First-principles data

We ran r2SCAN+rVV10 with HSE06 band edges on BaTe(100) on a Bi$_{4}$Si$_{3}$O$_{12}$(100) substrate and found that its valence-band edge of BaTe above that of Bi$_{4}$Si$_{3}$O$_{12}$ is 2.43 eV.

When BaMgIrSi [P4/nmm] is calculated with r2SCAN, the wavelength of the reflectance dip is 430 nm and the reflectivity at the dip is 30 %.

We ran HSE06 with spin–orbit coupling on electrons in the conduction band of TeSe$_{3}$O [P1] and found that its Seebeck coefficient S at T = 900 K and doping concentration 1e+18 cm⁻³ is -744 uV/K, its Seebeck coefficient S at T = 900 K and doping concentration 1e+19 cm⁻³ is -546 uV/K, its Seebeck coefficient S at T = 900 K and doping concentration 1e+20 cm⁻³ is -347 uV/K and its Seebeck coefficient S at T = 900 K and doping concentration 1e+21 cm⁻³ is -147 uV/K.

We ran r2SCAN+rVV10 on Cs$_{2}$CaEuBi$_{2}$ [P$\bar{4}$m2] and found that its average phonon frequency of the Cs atoms is 45 1/cm, its average phonon frequency of the Ca atoms is 148 1/cm, its average phonon frequency of the Eu atoms is 82 1/cm and its average phonon frequency of the Bi atoms is 62 1/cm.

We ran N12-SX on BeTe [F$\bar{4}$3m] (-0.75% [001] uniaxial strain) and found that its calculated E$_{g}$ (direct) is 4.377 eV. Experimentally, unstrained BeTe (zinc blende, F-43m) has a smallest direct gap of 4.1 eV (300 K, optical reflection).

We ran r2SCAN on β-Al2TiO5 [Cmcm] and found that its mean atoms-in-molecules (AIM) basin volume for Al is 3.2 Å^3, its mean atoms-in-molecules (AIM) basin volume for Ti is 7.0 Å^3 and its mean atoms-in-molecules (AIM) basin volume for O is 13.5 Å^3.

When TlTeF$_{5}$ [Pnma] is calculated with r2SCAN+rVV10 (remark: without LO-TO splitting), the top zone-centre optical mode is 596 1/cm.

We ran r2SCAN+rVV10 shifted to the HSE06 gap on Fr$_{2}$SnBrCl$_{5}$ [I4mm] and found that its threshold energy for direct absorption of 1 per micrometer is 3.86 eV, its calculated blueshift of the absorption onset from the bandgap is 0.40 eV, its threshold energy for direct absorption of 10 per micrometer is 4.85 eV, its α$_{dir}$(589 nm) is 0.00 per μm and its maximum theoretical PV efficiency for a 0.5-micrometer-thick absorber (direct absorption only) is 0.5 %.